## Rb2CdNiF6 (space group Fm-3m, no. 225)
hybrid DFT (HSE06) results
calculated smallest direct gap: 5.46 eV

## Ce4IrBr5 (space group C2/m, no. 12)
r2SCAN+U results
spin polarization P of the electric current: -96 %

## Mg4Bi3 (space group I-43d, no. 220)
r2SCAN+rVV10 results
C_abs/V of a small sphere in water (400–700 nm): 10 μm²/μm³
C_abs/V of a small sphere in water (700–1350 nm): 5.0 μm²/μm³

## Ca5Mo2N7 (space group P-1, no. 2), electron carriers
r2SCAN+SOC results
absolute Seebeck coefficient S(T = 600 K) at doping level N = 1e+18 cm⁻³: -703 uV/K
absolute Seebeck coefficient S(T = 600 K) at doping level N = 1e+19 cm⁻³: -505 uV/K
absolute Seebeck coefficient S(T = 600 K) at doping level N = 1e+20 cm⁻³: -308 uV/K
absolute Seebeck coefficient S(T = 600 K) at doping level N = 1e+21 cm⁻³: -122 uV/K

## La2Pd2In (space group Cmmm, no. 65)
DFT (r2SCAN) results
λ_dip (reflectance): 440 nm
minimum reflectance of the dip: 41 %

## Cr2Ni5Pt (space group I4/mmm, no. 139)
DFT (PBEsol) results
remark: doubtful
spin polarization around the Fermi energy: 60.91 %
alloy formation enthalpy from the Pm-3m parent compounds CrPt3 and CrNi3: -4.055 meV atom⁻¹

## SrCaNi8Sn4 (space group I422, no. 97), ε_biax = +2.4% in the (110) plane
hybrid DFT (HSE06) results
calculated band-gap energy: 0.00 eV

## SrNbO3 (space group R-3c, no. 167)
AM05 results
DOS near EF (about ±0.2 eV): 0.263 states/eV per atom